First-principles data

r2SCAN+U shifted to the HSE06 gap run on barium chromium hafnium oxide (Ba3CrHf2O9) (space group C2/m, monoclinic) finished: principal refractive index at 589 nm (35° from a) = 2.11, refractive index at 589 nm at 36° to the c axis = 2.26, index of refraction for b-polarized light (589 nm) = 2.28
r2SCAN+rVV10 shifted to the HSE06 gap run on rubidium beryllium telluride (Rb2BeTe2) (space group Ibam, orthorhombic) finished: n (E ∥ a, λ = 589 nm) = 2.21, index of refraction for b-polarized light (589 nm) = 2.24, refractive index at 589 nm for light polarized along c = 2.33
r2SCAN+rVV10 shifted to the HSE06 gap run on cesium sodium arsenide (CsNa2As) (space group Pmmn, orthorhombic) finished: n (E ∥ a, λ = 589 nm) = 2.91, index of refraction for b-polarized light (589 nm) = 2.85, refractive index at 589 nm for light polarized along c = 3.31
r2SCAN+rVV10 shifted to the HSE06 gap run on Rb2CaZnAs2 (space group Ibam) finished: n (E ∥ a, λ = 589 nm) = 3.23, index of refraction for b-polarized light (589 nm) = 3.11, refractive index at 589 nm for light polarized along c = 3.27
r2SCAN+rVV10 shifted to the HSE06 gap run on cesium bismuth magnesium selenide (CsBiMgSe3) (space group P21/m, monoclinic) finished: refractive index at 589 nm at 13° to the c axis = 2.61, principal refractive index at 589 nm (32° from a) = 2.88, index of refraction for b-polarized light (589 nm) = 3.06
r2SCAN shifted to the HSE06 gap run on K2Np2O7 (space group Imma) finished: n (E ∥ a, λ = 589 nm) = 2.03, index of refraction for b-polarized light (589 nm) = 2.06, refractive index at 589 nm for light polarized along c = 2.04
r2SCAN+U shifted to the HSE06 gap run on tavorite-type NaFe(SO4)F finished: principal refractive index at 589 nm (4° from a) = 1.61, 589 nm index of refraction with vibration direction nearly normal to (001) = 1.62, index of refraction for b-polarized light (589 nm) = 1.63
r2SCAN shifted to the HSE06 gap run on SrEu(CN2)I2 (space group Cm, monoclinic) finished: refractive index at 589 nm at 18° to the c axis = 1.78, index of refraction for b-polarized light (589 nm) = 1.82, principal refractive index at 589 nm (13° from a) = 2.00
r2SCAN shifted to the HSE06 gap run on yttrium oxide (YO2) (space group P-1, triclinic) finished: refractive index at 589 nm at 33° to the c axis = 1.94, principal refractive index at 589 nm (13° from b) = 1.98, principal refractive index at 589 nm (17° from a) = 2.15
r2SCAN+rVV10 shifted to the HSE06 gap run on C13H13N5S (space group P-1, triclinic) finished: principal refractive index at 589 nm (30° from a) = 1.54, principal refractive index at 589 nm (20° from b) = 2.00, n(589 nm, E ⊥ ab) = 2.09
r2SCAN shifted to the HSE06 gap run on copper magnesium oxide (Cu2MgO4) (space group I41/a, tetragonal) finished: RI at 589 nm (polarization ⊥ c) = 2.98, refractive index at 589 nm for light polarized along c = 3.64
r2SCAN+rVV10 shifted to the HSE06 gap run on CsHgGeSe3 (space group C2/m, monoclinic) finished: index of refraction for b-polarized light (589 nm) = 2.48, n (E ∥ a, λ = 589 nm) = 2.48, n(589 nm, E ⊥ ab) = 2.84